DFT results

compound  space group  case  functional  remark  result
D0a TaNi3  -  -  DFT (r2SCAN)  -  ε1 at 633 nm 11; ε″(633 nm) 27
monoclinic InGa3P4  Pm  -  WC  -  V/N 22 Å3/atom
VNi2Si2  I4/mmm  -  DFT (PBEsol)  -  E_form -0.5 eV atom⁻¹
hexagonal FeNiP  P-62m  -  DFT (r2SCAN)  -  V/N 11 Å3/atom
orthorhombic Cd3ZnO4  Pmn21  -  r²SCAN + SOC  The undoped crystal's own electrons and holes change the coefficient by 10 μV/K or more up to 10¹⁸ per cm³ at 300 K, up to 10¹⁹ at 600 K and up to 10²⁰ at 900 K, and the second set's often at heavier doping and lower temperature too. Those values, of which some even have their sign reversed, hang on the gap, and on giving electrons and holes the same relaxation time. r2SCAN usually makes a gap too narrow. HSE06 gives these bands a gap of 1.29 eV  undoped electrical conductivity over relaxation time along the c axis at room temperature 0.011 ×10¹⁸ per Ω m s; undoped electrical conductivity over relaxation time along the c axis at 600 K 0.37 ×10¹⁸ per Ω m s; undoped electrical conductivity over relaxation time along the c axis at 900 K 1.4 ×10¹⁸ per Ω m s
Sr6Br7Cl5  Amm2  -  r²SCAN+rVV10  -  E above hull 99 meV per atom; E_coh 4.15 eV atom⁻¹; mass per unit volume 3.23 g/cm³
orthorhombic Cu2RuS3  Pca21  -  r²SCAN+rVV10  -  mass per unit volume 6.18 g/cm³; ΔE vs. competing phases 65 meV per atom; E_coh 4.45 eV atom⁻¹
monoclinic CuAlTeS  Cc  magnesium at the aluminum position, under the most favorable growth conditions for the defect  r²SCAN with HSE06 band edges  -  energy of defect formation with the Fermi level at the gap centre 0.05 eV
Magnéli phase V5O9  -  DFT+U geometry obtained with the r2SCAN functional  PBEsol with its own U and V  -  spin moment per V atom 1.51 μB
orthorhombic CaGeO3 perovskite  -  -  hybrid DFT (HSE06)  -  calculated Eg 3.9 eV
tetragonal WNi12Al3  P4/mmm  -  DFT (r2SCAN)  -  worst-axis ρ0λ 65.8 ×10⁻¹⁶ Ω m²; spin polarization P of the electric current 13 %
cubic Ba2FeSbO6  Fm-3m  -  r²SCAN+U  -  incompressibility 157 GPa